| Formula | Space group | Functional | Result |
|---|---|---|---|
| HfTi2IrSi4 | Pm, monoclinic | MACE-MPA-0 (machine-learned potential) | volume of the unit cell 119.7 Å³; number of atoms in the cell 8 |
| In3Al3P3Sb2As | P31m, trigonal | DFT-PBE | cell volume V (Z = 1) 322.4 Å³ |
| CuCd2(PO4)2 | P-1, triclinic | r2SCAN+U | unit cell volume 164.2 Å³; number of formula units Z 1 |
| Rb2Cu2HfS4 | C222, orthorhombic | DFT-r2SCAN | conventional cell volume 436.4 Å³; number of formula units Z 2 |
| BaCr2P2 | I4/mmm, tetragonal | DFT-r2SCAN | conventional cell volume 205.6 Å³; number of formula units Z 2 |
| Ba3ZrRu2O9 | P4/mmm | DFT-PBEsol | volume of the unit cell 199.6 Å³; number of formula units Z 1 |
| Sr5Cu2O8 | I4/mmm, tetragonal | DFT-r2SCAN | volume of the conventional unit cell (30 atoms) 424.2 Å³ |
| MgZrPdAg | F-43m, cubic | DFT (LDA) | unit-cell volume (16 atoms) 274.2 Å³ |
| Sr2ZnAsBi | Cmc2_1, orthorhombic | DFT-PBEsol | volume of the conventional unit cell (20 atoms) 600.8 Å³ |
| AlN | P6_3/mmc, hexagonal | SevenNet-0+D3(BJ) (machine-learned potential) | cell volume V 32.13 Å³; number of atoms in the cell 4; volume per atom 8.032 Å³ |
| GeSn8C | R3m | DFT-PBEsol | volume of the conventional unit cell (hexagonal axes, Z = 3) 890.9 Å³ |
| Rb(ClO4)Ne | P6_3mc, hexagonal | DFT-r2SCAN | unit cell volume (Z = 2) 248.8 Å³ |
| Al2SiO5 | C2/c, monoclinic | SCAN | unit cell volume 268.5 Å³; number of atoms in the cell 32 |
| ε-Ti2N | P4_2/mnm, tetragonal | DFT-r2SCAN | unit cell volume (6 atoms) 73.62 Å³ |
| Ca3GeN | Pm-3m, cubic | DFT (LDA) | volume of the unit cell 103.3 Å³; number of formula units Z 1 |
| SnSi3C2Ge2 | Cm, monoclinic | PET-OMat-S (machine-learned potential) | unit cell volume 263.4 Å³; number of formula units Z 2 |
| ThZr2B6 | P6/mmm | DFT-r2SCAN | conventional cell volume (9 atoms) 101.9 Å³ |
| Ca2NF | I41/amd | DFT-r2SCAN | unit-cell volume 244.5 Å³; number of formula units Z 4 |
| rock-salt BaO | Fm-3m | WC | unit cell volume (Z = 4) 167.4 Å³; volume per atom 20.92 Å³ |
| LaF2Cl | R-3m, rhombohedral | rVV10 | unit cell volume (hexagonal axes) 455.0 Å³; number of atoms in the cell 24 |
| Ce4CI2BrCl2 | C2/m | r2SCAN+U | cell volume V (20 atoms) 629.6 Å³ |
| LaCuSn | P6_3/mmc, hexagonal | DFT-PBEsol | volume of the unit cell 144.5 Å³; number of atoms in the cell 6 |
| Rb2SiF6 | Fm-3m | WC | unit-cell volume 604.8 Å³; number of formula units Z 4 |
| Cr2GeN | R-3m, rhombohedral | DFT-r2SCAN | unit cell volume (hexagonal axes) 143.3 Å³; number of atoms in the cell 12 |
| In2GaSb3 | Pm | DFT-PBE | unit cell volume 411.6 Å³; number of atoms in the cell 12 |
| LiSr3IrO6 | R-3c, rhombohedral | CHGNet 0.3.0 (machine-learned potential) | unit-cell volume (hexagonal axes, Z = 6) 923.1 Å³ |
| AlGa2P3 | P3m1 | GFN1-xTB (tight binding) | cell volume (6 atoms) 132.7 Å³ |
| CsCl-type HfRh | - | DFT-r2SCAN | unit cell volume 34.44 Å³; number of formula units Z 1; volume per atom 17.22 Å³ |
| Pb2ZnTe3 | Immm, orthorhombic | DFT-r2SCAN | volume of the conventional unit cell 372.9 Å³; number of atoms in the cell 12 |
| MgScAlO4 | Imma, orthorhombic | rigid-ion Morse (force field) | unit cell volume 301.7 Å³; number of formula units Z 4; volume per atom 10.78 Å³ |
| antifluorite Mg2Si | - | DFT (LDA) | conventional cell volume 245.3 Å³; number of formula units Z 4; volume per atom 20.44 Å³ |
| CaMnAmTiO6 | Pc, monoclinic | r2SCAN+U | unit cell volume 230.2 Å³; number of atoms in the cell 20 |